Q: What does LDA give for ScGaAl₂O₆ (scandium gallium aluminum oxide) [#146]?
A: The volume of the conventional unit cell (hexagonal axes, 30 atoms) is 280.4 Å³ and the volume per atom is 9.347 Å³.

Task: estimate the BLYP result for nickel disilicide [#225].
Answer: volume of the conventional unit cell (12 atoms) 171.3 Å³ and volume per atom 14.28 Å³

Task: estimate the r2SCAN result for Sr2CuO3 [Immm].
Answer: volume of the conventional unit cell 173.6 Å³ and number of formula units Z 2

Task: estimate the SevenNet-0 (machine-learned potential) result for Ta₃Zn₂N (tantalum zinc nitride) [#213].
Answer: volume of the conventional unit cell (Z = 4) 340.3 Å³ and volume per atom 14.18 Å³

Q: What does optB88-vdW give for IrRhZnAl [F-43m]?
A: The volume of the conventional unit cell (Z = 4) is 221.1 Å³ and the volume per atom is 13.82 Å³.

Task: estimate the PET-OMat-S (machine-learned potential) result for PbSnSeTe [#166].
Answer: volume of the conventional unit cell (hexagonal axes, Z = 6) 754.4 Å³ and volume per atom 31.43 Å³

Q: What does HSE06 give for cubic tetranickel nitride (remark: doubtful: the cells may be in different spin or electronic states, so their differences needn't come from the stated change)?
A: The volume of the conventional unit cell (5 atoms) is 52.44 Å³.

Q: What does HSE06 give for Si₅Ge₃Sn₂ [#160]?
A: The volume of the conventional unit cell (hexagonal axes) is 708.3 Å³ and the number of formula units Z is 3.